| formula | symmetry | system | functional | result |
|---|---|---|---|---|
| Tl$_2$NpI$_2$Cl$_4$ | C2/m, No. 12 | - | hybrid DFT (HSE06) | calculated bandgap 2.43 eV |
| Mg-Mn-Al compound Mg$_{14}$MnAl | P$\bar{6}$m2, No. 187 | - | DFT (r2SCAN) | average Bader volume per Mg atom 15.7 Å3; average Bader volume per Mn atom 57.7 Å3; average Bader volume per Al atom 51.7 Å3 |
| SrAgP | P63/mmc | S on P's site | r2SCAN with HSE06 band edges | (0/+) thermodynamic transition level above the valence band edge 0.89 eV; donor ionization energy (0/+) 0.00 eV |
| rhombohedral Ga$_2$O$_3$(01$\bar{1}$2) with a Ta$_3$N$_5$(110) overlayer | - | - | r2SCAN+rVV10 with HSE06 band edges | barrier height for holes going from Ta$_3$N$_5$ to Ga$_2$O$_3$ 2.08 eV; barrier height for electrons going from Ga$_2$O$_3$ to Ta$_3$N$_5$ -0.32 eV |